First-principles data

Within r2SCAN+D3(BJ), RbKZn₂F₆ (space group Fm3̄m) is found to have a cell volume (40 atoms) of 536.6 Å³.
CaRh₂P₂ (space group I4/mmm) was studied in GGA-PBEsol, where its cell volume equals 152.8 Å³ and its number of atoms in the cell equals 10.
Within rev-vdW-DF2, MgCd₄SeTe₄ (space group R3m) is found to have a cell volume (hexagonal axes) of 1034 Å³ and a number of atoms in the cell of 30.
Within HSE, Fe₁₀MnCo (space group P1̄) (remark: doubtful) is found to have a cell volume of 152.5 Å³ and a number of formula units Z of 1.